barium fluoride (BaF3) (space group #59) | DFT-r2SCAN | electron density of states mass: 23 m_e | effective density of conduction states at 300 K: 2.7e+21 per cm³ | distance to the next conduction band of its spin: 0.00 eV | hole mass: 4.4 m_e | hole density of states mass: 4.0 m_e | effective density of valence states at 300 K: 2e+20 per cm³
ordered Mg0.25Cd0.25Zn0.5 (space group #139) | DFT-PBEsol (remark: without LO-TO splitting) | highest zone-center phonon frequency: 226 cm-1
Cs5RbCl6 (space group C2/m) | DFT-HSE06 | theoretical least direct gap: 6.25 eV | theoretical band gap with spin-orbit coupling: 6.19 eV
ordered Mg0.5Zn0.5S (space group #115), Sb incorporated on the Zn sublattice, on 1 of 8 sublattice sites | AM05 | theoretical widest gap near the Fermi level: 1.238 eV | theoretical gap between filled and empty levels: 0.241 eV